Computed values

Crystal  Space group  Case  Theory  Remark  Formation energy with Fermi level in mid gap [eV]
InNbO4  C2/m, monoclinic  In-site Dy, optimal growth conditions for forming the defect  r2SCAN with HSE06 band edges  further charges may be stable  0.96
rhombohedral ordered Hf0.75Zr0.25S2  R-3m, #166  Nb_Zr center, in the growth that favours it most  r2SCAN+rVV10 with HSE06 band edges  further charges may be stable  0.48
orthorhombic strontium zirconium trioxide  Pnma, #62  Sr_Zr center, in the growth that favours it most  r2SCAN with HSE06 band edges  further charges may be stable  0.99
monoclinic Nb2SiTe4  P21/c, #14  Sb_Te center, site 4e at 0.44 0.02 0.62, in the growth that favours it most  r2SCAN+rVV10 with HSE06 band edges  -  0.61
orthorhombic ordered Ga0.25Al0.75N  Pmn21, #31  Fe_Ga center, in the growth that favours it most  r2SCAN with HSE06 band edges  -  1.39
tetragonal Ga2TeSe4  I4/m, #87  O_Se center, in the growth that favours it most  r2SCAN+rVV10 with HSE06 band edges  further charges may be stable  1.25
sillenite-type Bi12TiO20  -  V_Bi center, in the growth that favours it most  r2SCAN with HSE06 band edges  -  2.05
trigonal SrMg2Bi2  P-3m1, #164  Mg_i center, in the growth that favours it most  r2SCAN+rVV10 with HSE06 band edges  further charges may be stable  0.86